Compound; Symmetry; Theory; Largest principal Born effective charge of V [e]
V2ScO6; Cm, No. 8; derived from Berry phases for the Born charges (r2SCAN+U); 7.52
V2TiCrCa4O12; P-1, No. 2; derived from Berry phases for the Born charges (r2SCAN+U); 8.61